AM05 gives O2Sc6SnZr (Cm, no. 8) an electronic DOS in a window of about ±0.2 eV centered on the Fermi energy of 1.040 states/eV per atom.